DFT results

| formula | symmetry | method | result |
|---|---|---|---|
| LaTiSbO6 | P312 | DFT-r2SCAN | cell volume (9 atoms) 122.7 Å³; volume per atom 13.63 Å³ |
| W3Cr5 | P4/mmm | DFT-HSE06 | cell volume (Z = 1) 104.0 Å³ |
| GaAl7N8 | P3m1 | PET-OMAD-S (machine-learned potential) | cell volume (16 atoms) 169.3 Å³ |
| Fe2Co3 | R-3m | DFT-PBEsol | cell volume (hexagonal axes) 164.5 Å³; number of atoms in the cell 15 |
| AlRh2 | I4/mmm | MACE-MPA-0 (machine-learned potential) | cell volume (Z = 2) 83.28 Å³ |
| TlGaSSe | P63mc | rev-vdW-DF2 | cell volume (8 atoms) 209.4 Å³; volume per atom 26.18 Å³ |
| Pd2Ir2S5 | P1 | r2SCAN+rVV10 | cell volume (Z = 8) 1214 Å³ |
| molybdenum dihydride | Fm-3m | r2SCAN+rVV10 | cell volume (Z = 4) 84.36 Å³ |
| TiCu2Al | Fm-3m | EAM (force field) | cell volume (Z = 4) 232.1 Å³ |
| ZrWO4 | F222 | DFT-PBE | cell volume 312.8 Å³; number of atoms in the cell 24; volume per atom 13.03 Å³ |
| Ga3InN4 | R3m | AM05 | cell volume (hexagonal axes) 296.3 Å³; number of atoms in the cell 24 |
| TiWAl4 | Amm2 | EAM (force field) | cell volume 204.6 Å³; number of atoms in the cell 12 |
| ZrCuZn2 | Fm-3m | DFT-r2SCAN | cell volume 243.7 Å³; number of formula units Z 4; volume per atom 15.23 Å³ |
| AsNbO4 | Cmmm | DFT-r2SCAN | cell volume 143.7 Å³; number of atoms in the cell 12 |
| Zr2S | P63/mmc | DFT (LDA) | cell volume (6 atoms) 116.4 Å³ |
| KFeOF2 | Imma | r2SCAN+U | cell volume (20 atoms) 256.6 Å³; volume per atom 12.83 Å³ |